Computed values

- Rb3SmSb2 [Ibam]: mBJ (remark: 4f levels left out) calculated minimum direct gap minus fundamental gap with the modified Becke–Johnson potential 0.06 eV